formula & space group & theory & result \\
\hline
Ba2PtZn & Amm2 & r²SCAN & average Bader volume per Ba atom 32.7 Å3; average Bader volume per Pt atom 38.0 Å3; average Bader volume per Zn atom 28.3 Å3 \\
R-3m Ti8C5(01-12) on Pm-3m TbMg(100) & - & r²SCAN+rVV10 & shortest distance across the interface 2.43 Å \\